Calculated properties

crystal & symmetry & functional & result \\
\hline
ZrGe3O8 & Cm, No. 8 & GGA-PBEsol & cell volume V 290.8 Å³; number of atoms in the cell 24; volume per atom 12.12 Å³ \\
La2SbN & P4/nmm, No. 129 & r²SCAN+rVV10 & volume of the conventional unit cell 214.6 Å³; number of atoms in the cell 8 \\
KNaZnS2 & C2/c & SevenNet-0 (machine-learned potential) & unit cell volume 507.4 Å³; number of atoms in the cell 20 \\
CaFeSn(PO4)3 & R3c, No. 161 & r²SCAN+U & volume of the conventional unit cell (hexagonal axes, 108 atoms) 1422 Å³; volume per atom 13.17 Å³ \\
Ta4Au & I4/m, No. 87 & MACE-MPA-0 (machine-learned potential) & unit cell volume 179.3 Å³; number of atoms in the cell 10; volume per atom 17.93 Å³ \\
Cu2HgSnTe4 & Pnma & r²SCAN+rVV10 & volume of the unit cell (32 atoms) 965.1 Å³ \\
CaLaNi2S6 & Fm-3m, No. 225 & GGA-PBE & volume of the unit cell 756.7 Å³; number of formula units Z 4 \\
Pb2Au & I4/mcm, No. 140 & GGA-PBEsol & unit cell volume 319.5 Å³; number of formula units Z 4 \\
Rh3Pt6B & P31m, No. 157 & r²SCAN & cell volume 142.4 Å³; number of formula units Z 1; volume per atom 14.24 Å³ \\
Tl3Ce3PuS8 & R-3m & r²SCAN+rVV10 & unit cell volume (hexagonal axes, 45 atoms) 1311 Å³; volume per atom 29.13 Å³ \\
MgInCl3 & Pnma, No. 62 & r²SCAN+rVV10 & cell volume 484.4 Å³; number of formula units Z 4 \\
Rb2MoBr5Cl & Fmm2 & r²SCAN+U+rVV10 & volume of the unit cell 1120 Å³; number of atoms in the cell 36 \\
RbScW2O8 & P2/c, No. 13 & r²SCAN+rVV10 & cell volume V (Z = 2) 325.2 Å³; volume per atom 13.55 Å³ \\
zinc-blende AlP & F-43m & PET-MAD-S 1.6 (machine-learned potential) & unit cell volume (8 atoms) 164.2 Å³ \\
CuMnO3 & P-1, No. 2 & r²SCAN & unit-cell volume (10 atoms) 96.30 Å³ \\
CsCaNdBr6 & P-31c & r²SCAN+rVV10 & unit cell volume (18 atoms) 734.0 Å³; volume per atom 40.78 Å³ \\
Hg2GeTe4 & I-42m, No. 121 & HSE06 & cell volume V 493.3 Å³; number of formula units Z 2; volume per atom 35.24 Å³ \\
Nb2WO8 & Cmmm, No. 65 & GGA-PBE & volume of the unit cell (22 atoms) 266.3 Å³; volume per atom 12.11 Å³ \\
SrMnBi2 & P4/nmm & GGA-PBE & volume of the unit cell (Z = 2) 251.0 Å³ \\
SrCaNI & P-3m1, No. 164 & r²SCAN & unit cell volume 199.4 Å³; number of formula units Z 2; volume per atom 24.93 Å³ \\
CaO & - & SCAN+rVV10 & unit cell volume (Z = 4) 110.1 Å³ \\
Ta3CP & P63mc, No. 186 & r²SCAN & volume of the unit cell (Z = 2) 145.4 Å³ \\
Sn4TeSeS6 & R3m & GGA-PBEsol & unit cell volume (hexagonal axes) 891.3 Å³; number of formula units Z 3; volume per atom 24.76 Å³ \\
BaCa3O4 & Pm-3m, No. 221 & rigid-ion Morse (force field) & cell volume 124.4 Å³; number of formula units Z 1 \\